Calculated properties

formula; space group; functional; result
Ni5Zn2Si; I4/mmm; DFT-r2SCAN; total spin moment per formula unit 0.00 μB
ScFe2; Fd-3m; DFT-r2SCAN; magnetic moment per formula unit 3.34 μB